Calculated properties

Formula & Space group & Functional & Result \\
\hline
monoclinic ordered PbBr$_{1.5}$Cl$_{0.5}$ & C2/m & r2SCAN+rVV10 & mean atoms-in-molecules (AIM) charge on Pb 1.25 e; mean atoms-in-molecules (AIM) charge on Br -0.60 e; mean atoms-in-molecules (AIM) charge on Cl -0.70 e \\
tetragonal Y$_{2}$Ni$_{3}$CuAs$_{4}$ & P$\bar{4}$m2 & r2SCAN & mean atoms-in-molecules (AIM) charge on Y 1.77 e; mean atoms-in-molecules (AIM) charge on Ni -0.23 e; mean atoms-in-molecules (AIM) charge on Cu 0.02 e; mean atoms-in-molecules (AIM) charge on As -0.72 e \\
orthorhombic MgPt$_{3}$Cu$_{2}$ & Cmmm & r2SCAN & mean atoms-in-molecules (AIM) charge on Mg 1.63 e; mean atoms-in-molecules (AIM) charge on Pt -0.77 e; mean atoms-in-molecules (AIM) charge on Cu 0.34 e \\
SrYCuSe3 & Cmcm & r2SCAN & mean atoms-in-molecules (AIM) charge on Sr 1.54 e; mean atoms-in-molecules (AIM) charge on Y 1.95 e; mean atoms-in-molecules (AIM) charge on Cu 0.28 e; mean atoms-in-molecules (AIM) charge on Se -1.26 e \\
ZnRuTaO6 & P42nm & r2SCAN & mean atoms-in-molecules (AIM) charge on Zn 1.44 e; mean atoms-in-molecules (AIM) charge on Ru 2.20 e; mean atoms-in-molecules (AIM) charge on Ta 3.03 e; mean atoms-in-molecules (AIM) charge on O -1.11 e \\
tetragonal La$_{2}$Pd$_{4}$InP$_{3}$ & P$\bar{4}$m2 & r2SCAN & mean atoms-in-molecules (AIM) charge on La 1.63 e; mean atoms-in-molecules (AIM) charge on Pd -0.46 e; mean atoms-in-molecules (AIM) charge on In 0.51 e; mean atoms-in-molecules (AIM) charge on P -0.64 e \\
orthorhombic Sr$_{3}$Ni$_{6}$Si$_{2}$P$_{4}$ & Immm & r2SCAN & mean atoms-in-molecules (AIM) charge on Sr 1.40 e; mean atoms-in-molecules (AIM) charge on Ni -0.12 e; mean atoms-in-molecules (AIM) charge on Si -0.10 e; mean atoms-in-molecules (AIM) charge on P -0.82 e \\
monoclinic La$_{4}$IrPd & P2$_{1}$/m & r2SCAN & mean atoms-in-molecules (AIM) charge on La 0.99 e; mean atoms-in-molecules (AIM) charge on Ir -2.20 e; mean atoms-in-molecules (AIM) charge on Pd -1.76 e \\
cubic ScMgPdSn & F$\bar{4}$3m & r2SCAN & mean atoms-in-molecules (AIM) charge on Sc 1.48 e; mean atoms-in-molecules (AIM) charge on Mg 1.58 e; mean atoms-in-molecules (AIM) charge on Pd -1.56 e; mean atoms-in-molecules (AIM) charge on Sn -1.50 e \\
CaZnAs & C2/m & r2SCAN & mean atoms-in-molecules (AIM) charge on Ca 1.42 e; mean atoms-in-molecules (AIM) charge on Zn 0.07 e; mean atoms-in-molecules (AIM) charge on As -1.48 e \\
hexagonal CsYSeS & P6$_{3}$mc & r2SCAN+rVV10 & mean atoms-in-molecules (AIM) charge on Cs 0.77 e; mean atoms-in-molecules (AIM) charge on Y 2.01 e; mean atoms-in-molecules (AIM) charge on Se -1.36 e; mean atoms-in-molecules (AIM) charge on S -1.42 e \\
rhombohedral Na$_{3}$GdI$_{3}$Br$_{3}$ & R3 & r2SCAN+rVV10 & mean atoms-in-molecules (AIM) charge on Na 0.87 e; mean atoms-in-molecules (AIM) charge on Gd 1.96 e; mean atoms-in-molecules (AIM) charge on I -0.74 e; mean atoms-in-molecules (AIM) charge on Br -0.79 e \\
CaLaPd5Sb2 & P4/mmm & r2SCAN & mean atoms-in-molecules (AIM) charge on Ca 1.36 e; mean atoms-in-molecules (AIM) charge on La 1.66 e; mean atoms-in-molecules (AIM) charge on Pd -0.59 e; mean atoms-in-molecules (AIM) charge on Sb -0.05 e \\
triclinic AgCoF$_{4}$ & P$\bar{1}$ & r2SCAN+U & mean atoms-in-molecules (AIM) charge on Ag 0.90 e; mean atoms-in-molecules (AIM) charge on Co 1.92 e; mean atoms-in-molecules (AIM) charge on F -0.71 e \\
cubic K$_{2}$LuIrO$_{6}$ & Fm$\bar{3}$m & r2SCAN & mean atoms-in-molecules (AIM) charge on K 0.85 e; mean atoms-in-molecules (AIM) charge on Lu 2.23 e; mean atoms-in-molecules (AIM) charge on Ir 2.48 e; mean atoms-in-molecules (AIM) charge on O -1.07 e \\
tetragonal CuIn$_{2}$AsS$_{2}$ & I$\bar{4}$m2 & r2SCAN & mean atoms-in-molecules (AIM) charge on Cu 0.52 e; mean atoms-in-molecules (AIM) charge on In 1.08 e; mean atoms-in-molecules (AIM) charge on As -0.85 e; mean atoms-in-molecules (AIM) charge on S -0.92 e \\
triclinic C$_{5}$H$_{7}$I$_{3}$N$_{2}$ & P$\bar{1}$ & r2SCAN+rVV10 & mean atoms-in-molecules (AIM) charge on C 0.31 e; mean atoms-in-molecules (AIM) charge on H 0.26 e; mean atoms-in-molecules (AIM) charge on N -1.32 e; mean atoms-in-molecules (AIM) charge on I -0.25 e \\
Fr2TlCuF6 & Fm-3m & r2SCAN & mean atoms-in-molecules (AIM) charge on Fr 0.93 e; mean atoms-in-molecules (AIM) charge on Tl 0.95 e; mean atoms-in-molecules (AIM) charge on Cu 1.69 e; mean atoms-in-molecules (AIM) charge on F -0.75 e \\
Fe(SO4)2 & R3 & r2SCAN+U & mean atoms-in-molecules (AIM) charge on Fe 2.09 e; mean atoms-in-molecules (AIM) charge on S 4.12 e; mean atoms-in-molecules (AIM) charge on O -1.29 e \\
orthorhombic Sc$_{6}$AgAl$_{5}$ & Cmmm & r2SCAN & mean atoms-in-molecules (AIM) charge on Sc 1.35 e; mean atoms-in-molecules (AIM) charge on Ag -1.42 e; mean atoms-in-molecules (AIM) charge on Al -1.33 e \\
orthorhombic Zr$_{5}$Ge$_{2}$As$_{2}$ & Cmce & r2SCAN & mean atoms-in-molecules (AIM) charge on Zr 1.35 e; mean atoms-in-molecules (AIM) charge on Ge -1.63 e; mean atoms-in-molecules (AIM) charge on As -1.74 e \\
Na2CeMnSe4 & P2/m & r2SCAN & mean atoms-in-molecules (AIM) charge on Na 0.86 e; mean atoms-in-molecules (AIM) charge on Ce 1.86 e; mean atoms-in-molecules (AIM) charge on Mn 1.21 e; mean atoms-in-molecules (AIM) charge on Se -1.19 e \\
tetragonal La$_{2}$ZnAl$_{7}$ & P4mm & r2SCAN & mean atoms-in-molecules (AIM) charge on La 1.35 e; mean atoms-in-molecules (AIM) charge on Al -0.13 e \\
orthorhombic TmNiGe & Pnma & r2SCAN & mean atoms-in-molecules (AIM) charge on Tm 1.59 e; mean atoms-in-molecules (AIM) charge on Ni -0.68 e; mean atoms-in-molecules (AIM) charge on Ge -0.91 e \\
trigonal KSrBiCl$_{6}$ & P$\bar{3}$1c & r2SCAN+rVV10 & mean atoms-in-molecules (AIM) charge on K 0.88 e; mean atoms-in-molecules (AIM) charge on Sr 1.63 e; mean atoms-in-molecules (AIM) charge on Bi 1.77 e; mean atoms-in-molecules (AIM) charge on Cl -0.71 e \\
tetragonal Co$_{4}$Ni$_{5}$ & I4/m & r2SCAN & mean atoms-in-molecules (AIM) charge on Co 0.10 e; mean atoms-in-molecules (AIM) charge on Ni -0.08 e \\
tetragonal Mg$_{2}$FeIr$_{5}$Si$_{2}$ & P4/mbm & r2SCAN & mean atoms-in-molecules (AIM) charge on Mg 1.67 e; mean atoms-in-molecules (AIM) charge on Fe 0.79 e; mean atoms-in-molecules (AIM) charge on Ir -1.42 e; mean atoms-in-molecules (AIM) charge on Si 1.48 e \\
monoclinic YAuOSe & P2$_{1}$ & r2SCAN & mean atoms-in-molecules (AIM) charge on Y 2.15 e; mean atoms-in-molecules (AIM) charge on Au -0.09 e; mean atoms-in-molecules (AIM) charge on O -1.44 e; mean atoms-in-molecules (AIM) charge on Se -0.63 e \\
tetragonal SrPdPtIn$_{2}$ & P4/nmm & r2SCAN & mean atoms-in-molecules (AIM) charge on Sr 1.45 e; mean atoms-in-molecules (AIM) charge on Pd -0.82 e; mean atoms-in-molecules (AIM) charge on Pt -1.45 e; mean atoms-in-molecules (AIM) charge on In 0.41 e \\
tetragonal Mn$_{2}$MoGa & P4/mmm & r2SCAN & mean atoms-in-molecules (AIM) charge on Mn 0.27 e; mean atoms-in-molecules (AIM) charge on Mo -0.09 e; mean atoms-in-molecules (AIM) charge on Ga -0.44 e \\
tetragonal Ag$_{2}$CoF$_{6}$ & P4$_{2}$/mnm & r2SCAN+U & mean atoms-in-molecules (AIM) charge on Ag 1.09 e; mean atoms-in-molecules (AIM) charge on Co 1.98 e; mean atoms-in-molecules (AIM) charge on F -0.69 e \\
trigonal TlScVCl$_{6}$ & P$\bar{3}$1c & r2SCAN+U+rVV10 & mean atoms-in-molecules (AIM) charge on Tl 0.80 e; mean atoms-in-molecules (AIM) charge on Sc 2.02 e; mean atoms-in-molecules (AIM) charge on V 1.45 e; mean atoms-in-molecules (AIM) charge on Cl -0.71 e \\